Crystal, Symmetry, Theory, Result
cubic PdLi2Sb, F-43m, r²SCAN, energy above the convex hull 0.0 meV per atom; E_coh per atom 3.15 eV/atom; electronic DOS g(EF) 0.31 per eV per atom; Sommerfeld constant without mass enhancement 2.92 mJ/(mol K²); calculated density 6.30 g/cm³; formation enthalpy with spin-orbit coupling -0.693 eV/atom
orthorhombic Pt2YCa, Pmn2_1, r²SCAN, energy above the convex hull 0.0 meV per atom; E_coh per atom 5.56 eV/atom; electronic DOS g(EF) 0.34 per eV per atom; Sommerfeld constant without mass enhancement 3.24 mJ/(mol K²); calculated density 9.56 g/cm³; formation enthalpy with spin-orbit coupling -1.121 eV/atom
Sr8Rh3TiO16, I-42m, r²SCAN, energy above the convex hull 0.0 meV per atom; E_coh per atom 5.39 eV/atom; electronic DOS g(EF) 0.32 per eV per atom; Sommerfeld constant without mass enhancement 21.3 mJ/(mol K²); calculated density 5.70 g/cm³
rhombohedral PtIrNi2, R-3m, r²SCAN, energy above the convex hull 40 meV per atom; E_coh per atom 5.57 eV/atom; electronic DOS g(EF) 0.77 per eV per atom; Sommerfeld constant without mass enhancement 7.28 mJ/(mol K²); calculated density 16.12 g/cm³; formation enthalpy with spin-orbit coupling -0.042 eV/atom
monoclinic Co3CuCa2Sr2O12, Pm, r2SCAN+U, energy above the convex hull 118 meV per atom; electronic DOS g(EF) 0.21 per eV per atom; Sommerfeld constant without mass enhancement 10.0 mJ/(mol K²); calculated density 5.24 g/cm³
monoclinic InPd4Nb, C2/m, r²SCAN, energy above the convex hull 61 meV per atom; E_coh per atom 4.65 eV/atom; electronic DOS g(EF) 0.49 per eV per atom; Sommerfeld constant without mass enhancement 6.96 mJ/(mol K²); calculated density 10.94 g/cm³
monoclinic Rh2MnNa3Se6, C2/m, r²SCAN, energy above the convex hull 33 meV per atom; E_coh per atom 3.59 eV/atom; electronic DOS g(EF) 0.36 per eV per atom; Sommerfeld constant without mass enhancement 10.2 mJ/(mol K²); calculated density 5.37 g/cm³
monoclinic CuPdBa3, P2_1/m, r²SCAN, energy above the convex hull 61 meV per atom; E_coh per atom 3.05 eV/atom; electronic DOS g(EF) 0.62 per eV per atom; Sommerfeld constant without mass enhancement 7.30 mJ/(mol K²); calculated density 5.30 g/cm³
orthorhombic In4Ag11Mg9, Cmmm, r²SCAN, energy above the convex hull 37 meV per atom; E_coh per atom 2.50 eV/atom; electronic DOS g(EF) 0.24 per eV per atom; Sommerfeld constant without mass enhancement 13.7 mJ/(mol K²); calculated density 6.77 g/cm³
orthorhombic Al7Fe5Y, Imm2, r²SCAN, energy above the convex hull 0.0 meV per atom; E_coh per atom 4.40 eV/atom; electronic DOS g(EF) 0.39 per eV per atom; Sommerfeld constant without mass enhancement 12.0 mJ/(mol K²); calculated density 4.90 g/cm³
monoclinic Ta5Te8, C2/m, r2SCAN+rVV10, energy above the convex hull 52 meV per atom; E_coh per atom 5.12 eV/atom; electronic DOS g(EF) 0.38 per eV per atom; Sommerfeld constant without mass enhancement 11.6 mJ/(mol K²); calculated density 9.62 g/cm³; formation enthalpy with spin-orbit coupling -0.363 eV/atom
Y3Au, Cmcm, r²SCAN, energy above the convex hull 44 meV per atom; E_coh per atom 4.43 eV/atom; electronic DOS g(EF) 0.85 per eV per atom; Sommerfeld constant without mass enhancement 8.04 mJ/(mol K²); calculated density 6.66 g/cm³; formation enthalpy with spin-orbit coupling -0.513 eV/atom